Computed values

TiPt₂CoGe₂ (P6̄m2, No. 187) by DFT (PBEsol) (remark: another spin order may be lower) => net moment 0.91 μB/formula unit
Sc₅O₂ (C2/m, No. 12) by DFT-LDA => total spin moment per formula unit 0.00 μB
Y2Fe2Co15 (R-3m) by r2SCAN meta-GGA => magnetic moment 30.45 μB/formula unit
CaCoC (P1̄, No. 2) by r2SCAN meta-GGA => magnetic moment 0.25 μB/formula unit
Th₃As₄ (I4̄3d, No. 220) by r²SCAN+rVV10 => total magnetic moment 0.00 μB/formula unit
La3Mg4Rh4 (Immm) by r2SCAN meta-GGA => total spin moment 0.00 μB/formula unit
Cu(NO3)2 (Cmc21) by r²SCAN+U => net magnetic moment per formula unit 0.00 μB
Fe₆InSi (P6̄m2, No. 187) by r²SCAN-L (remark: another spin order may be lower) => magnetic moment 13.66 μB per formula unit
AgCu₃I₄ (Pmn2₁, No. 31) by r2SCAN meta-GGA => net magnetic moment per formula unit 0.00 μB
Rh₇Ni₅ (Pmm2, No. 25) by DFT (PBEsol) (remark: another spin order may be lower) => magnetic moment per formula unit 4.42 μB
MgZnPbMnO₆ (R3, No. 146) by r2SCAN meta-GGA (remark: another spin order may be lower) => total spin moment 3.0 μB/formula unit
Cu3NiO4 (Fmmm) by DFT (PBEsol) (remark: another spin order may be lower) => net moment per formula unit 0.64 μB
BaGa₂SiS₆ (P1, No. 1) by HSE06 hybrid DFT => total magnetic moment per formula unit 0.00 μB
Ni₄Al₄SnSi (P3m1, No. 156) by DFT (PBE) => magnetic moment 0.00 μB/formula unit
Th7Sb4Te8 (Pm) by r²SCAN+rVV10 => magnetic moment per formula unit 0.00 μB
Gd₂MoO₆ (P1̄, No. 2) by DFT (PBE) => net moment 0.00 μB/formula unit
Mn₂Ag₁₅O₃ (Cm, No. 8) by r2SCAN meta-GGA => magnetic moment 0.00 μB/formula unit
La₃Si₂ (P4/mbm, No. 127) by RPBE => magnetic moment 0.00 μB/formula unit
KCd₄Bi₃ (R3̄m, No. 166) by r2SCAN meta-GGA => total magnetic moment 0.00 μB/formula unit
HoBi₄Sb₁₂ (R3̄m, No. 166) by r2SCAN meta-GGA (remark: 4f moments left out) => net moment per formula unit 0.00 μB
Li₄MgCr₃O₈ (R3̄m, No. 166) by PBE+U (remark: another spin order may be lower) => total magnetic moment 8.0 μB per formula unit
NaAlGe₂As₄ (I4̄, No. 82) by r2SCAN meta-GGA => total spin moment 0.00 μB per formula unit
Sc2Cu2P3 (R-3m) by r2SCAN meta-GGA => total magnetic moment per formula unit 0.00 μB
Be₇FeAl₈Si₈N₂₄ (P1, No. 1) by r2SCAN meta-GGA (remark: the magnetic order is undecided) => net magnetic moment per formula unit 4.00 μB